Within r²SCAN with HSE06 band edges, Bi vacancy in LuBiO3 (Pnma) (in the growth that favours it most) (remark: further charges may be stable; From another starting structure this defect rearranged the whole cell, so a lower form exists, its energies are upper limits, and its levels may be wrong) is found to have a formation energy with Fermi level in mid gap of 0.02 eV.
In3NAsSb (P3m1) (+0.5% uniaxial strain along [1-100]) was studied in DFT-PBEsol, where its density of states within about 0.2 eV of the Fermi level equals 0.187 states/eV per atom, its resistivity times mean free path, ρλ (mean over directions) equals 64.94 10⁻¹⁶ Ω m², its energy relative to the unstrained cell equals 0.041 meV/atom and its uniaxial stress, positive in tension equals 0.163 GPa.